Formula  Space group  Functional  Remark  Result
tetragonal Hg5Ga2Se8  I-4m2, No. 119  r2SCAN+rVV10  -  total magnetic moment 0.00 μB per formula unit
monoclinic La3P2Te  C2/m, No. 12  r2SCAN  -  total spin moment 0.00 μB/formula unit
tetragonal NaCaAs  P4/nmm, No. 129  r2SCAN  -  magnetic moment per formula unit 0.00 μB
Mg4HgCd11Te16  I-42m  HSEsol  -  total spin moment 0.00 μB/formula unit
rock-salt NbN  -  r2SCAN+rVV10  -  net moment per formula unit 0.00 μB
NbCo4Al3  I4/mmm  SCAN+rVV10  another spin order may be lower  total magnetic moment 2.30 μB/formula unit
tetragonal TaPd2Ni  P4/mmm, No. 123  r2SCAN-L  another spin order may be lower  net moment per formula unit 0.76 μB
LN-type ZnTiO3  -  r2SCAN  -  total magnetic moment per formula unit 0.00 μB